First-principles data

Calculations on orthorhombic Ba3Pt2Zn2 in Immm, no. 71 with r²SCAN yield a volume per atom of 29 Å3/atom.

Calculations on a W dopant on a Ta site (WTa) in tetragonal KNaNdTaO5 in P4/nmm, no. 129 with HSE (remark: 4f levels left out) yield a transition level ε(0/+1) measured from the VBM of 3.75 eV and a transition level ε(0/+1) measured down from the CBM of 1.22 eV.

Calculations on hexagonal CoPd6B3 in P63mc, no. 186 (double counting: fixed, bands: pbesol, kelvin: 600) with PBEsol+DMFT at 600 K with a fixed double counting yield a spectral weight on magnetic ions normalised to the total at the poorer edge of the DMFT energy gap, assigned 0 if there is no gap or a broad band sets it of 0.00 %.

With HSE, we obtain for rhombohedral Na4CdN2 in R-3m, no. 166 a calculated band gap of 1.1 eV.

Calculations on tetragonal BaLaCo4As4 in P4/mmm, no. 123 with r²SCAN yield a worst-axis ρ_0λ of 50.9 ×10⁻¹⁶ Ω m².

With HSE, we obtain for Al on Si's site next to Pt on Si's site in diamond cubic Si in Fd-3m a transition level ε(0/+1) measured from the VBM of 0.34 eV, a transition level ε(0/+1) measured down from the CBM of 0.80 eV, a transition level ε(-1/0) measured from the VBM of 0.65 eV and a transition level ε(-1/0) measured down from the CBM of 0.49 eV.

Calculations on a Si dopant on a P site (SiP) in monoclinic Na3BP2 in P21/c, no. 14 (site multiplicity 4, Wyckoff letter e, coordinates 0.0 0.72 0.36) with r2SCAN with HSE06 band edges yield a no-phonon line energy for electron trapping by the defect in charge state 0 of 1.33 eV, a Franck–Condon shift for electron capture at charge 0 of 0.41 eV, an avg. phonon energy (e⁻ capture at q = 0) of 43 meV, a S (Huang–Rhys, lower bound) for e⁻ capture at q = 0 of 9.7, a classical energy barrier to non-radiative electron capture by the defect in charge state 0 of 0.50 eV and a free-to-bound emission peak (radiative electron capture, initial q = 0) of 0.91 eV.

Calculations on tetragonal K2FeF4 in I4/mmm, no. 139 with r2SCAN+U yield a B/G of 2.34, a longitudinal wave velocity of 4.95 km s⁻¹, a transverse speed of sound of 2.58 km s⁻¹, a Debye-averaged speed of sound of 2.89 km s⁻¹, a Debye characteristic temperature of 341 K and a minimum lattice thermal conductivity κ_min of 0.89 W m-1 K-1.

With r²SCAN, we obtain for β-Sr2SiO4 in P21/c a splitting of the top two valence bands of 0.00 eV.

Calculations on SnBr4 in P-43m with rev-vdW-DF2 yield a lowest zone-center optical phonon frequency (negative if imaginary) of 50.05 cm⁻¹.

With r2SCAN+U, we obtain for cubic Cu6ScO8 in Fm-3m, no. 225 a B_0 of 149 GPa.

With r²SCAN, we obtain for monoclinic Ca4RhN in C2/c, no. 15 a worst-axis ρ_0λ of 48.0 ×10⁻¹⁶ Ω m².